Simulation summary

According to PET-OMat-S (machine-learned potential), B2 TiNi has a unit cell volume of 27.12 Å³ and a number of atoms in the cell of 2.
According to PET-OMat-S (machine-learned potential), MgZnTe₂ (R3m) has a unit cell volume (hexagonal axes) of 384.5 Å³ and a number of formula units Z of 3.